First-principles data

With hybrid DFT (HSE06), we obtain for BaReO4F (space group C2/m) a calculated smallest valence-to-conduction band separation at the same k-point of 5.53 eV, a calculated electronic band gap E<sub>g</sub> with SOC included of 5.49 eV and a calculated direct band gap with SOC of 5.49 eV.
Calculations on Ruddlesden-Popper SrSm<sub>2</sub>Al<sub>2</sub>O<sub>7</sub> with DFT (r2SCAN) yield an effective mass of electrons of 0.61 m_0.
With r2SCAN+rVV10, we obtain for CsLuCdTe<sub>3</sub> (space group #63) a density-of-states mass of conduction electrons of 0.79 m_0, a N<sub>C</sub> (300 K) of 1.7e+19 cm^-3, an energy separation between the two lowest conduction bands of 0.26 eV, a hole effective mass of 0.48 m_0, a DOS effective mass m*<sub>DOS</sub> (holes) of 0.72 m_0 and an effective valence band density of states (300 K) of 1.5e+19 cm^-3.
Calculations on La<sub>2</sub>Rh<sub>4</sub>AlSi<sub>3</sub> (space group #115) with DFT (r2SCAN) yield an imaginary part of the interband dielectric function at 3 eV of 12 and an imaginary part of the interband dielectric function at 5 eV of 8.1.
With r2SCAN+rVV10, we obtain for Li<sub>2</sub>ZrF<sub>6</sub>(10-10) with a CoAl(110) overlayer a shortest interfacial contact distance of 2.66 angstrom and a potential step due to the interface dipole of 0.684 eV.
With DFT (r2SCAN), we obtain for MnCo3 (space group P-6m2) a shortest Co–Co bond length of 2.44 angstrom and a shortest Mn–Mn bond length of 2.56 angstrom.
Calculations on a film of CuZn(110) on baddeleyite-structured ZrO<sub>2</sub>(001) with r2SCAN+rVV10 with HSE06 band edges yield an n-SBH of 1.19 eV.
Calculations on FeCo<sub>3</sub>Al<sub>2</sub> (space group #123) with DFT (r2SCAN) yield a maximum ρλ over the transport axes of 17.2 ×10⁻¹⁶ Ω m² and a spin polarisation of the current of 74 %.
With DFT (r2SCAN), we obtain for a (11-1)-oriented surface of YAgW<sub>2</sub>O<sub>8</sub> (space group #12) (top layer Ag, then a half layer of O, a half layer of O and O, from the bulk band edges) an E<sub>vac</sub> − E<sub>CBM</sub> of 2.87 eV.
Calculations on holes in TeSeO (space group P21/m) with HSE06 + SOC yield a maximum PF/τ at 600 K with a Seebeck coefficient of at least 100 μV/K in magnitude of 18 ×10¹⁰ W/(m K² s).
With DFT (r2SCAN), we obtain for a (101)-oriented surface of BaMg<sub>2</sub>F<sub>6</sub> (space group #123) (top layer a half layer of F, then F and MgF) an unoccupied surface-state depth (E<sub>c</sub> − E<sub>ss</sub>) of 0.63 eV and an azimuthally averaged tensile surface stress of 0.2 N/m.
With DFT (r2SCAN), we obtain for a (001)-oriented surface of Cu<sub>2</sub>FeSnSe<sub>4</sub> (CFTSe) (space group #121) (top layer a half layer of Cu, then 2 Se, from the bulk band edges) an E<sub>vac</sub> − E<sub>CBM</sub> of 4.60 eV.
Calculations on TaFeNiIr (space group Pmmm) with DFT (r2SCAN) yield a Ta 5d projected DOS at the Fermi level (states/eV per Ta atom) of 0.24, a Fe 3d projected DOS at the Fermi level (states/eV per Fe atom) of 0.65, a Ni 3d projected DOS at the Fermi level (states/eV per Ni atom) of 0.27 and an Ir 5d projected DOS at the Fermi level (states/eV per Ir atom) of 0.21.
With DFT (r2SCAN), we obtain for La2Mg5Zn12 (space group R-3m) a reflectance dip wavelength of 390 nm and a reflectivity at the dip wavelength of 62 %.
Calculations on BiInBr<sub>6</sub> (space group #5) with r2SCAN+rVV10 yield an energy above hull (E<sub>hull</sub>) of 4 meV atom⁻¹, an energy of cohesion of 2.67 eV/atom, a crystal density of 5.03 g/cc and a DFT+SOC formation energy of -0.858 eV/atom.
With DFT (r2SCAN), we obtain for Mo12Ga2AlSi (space group Pmmm) a maximum ρλ over the transport axes of 15.7 ×10⁻¹⁶ Ω m².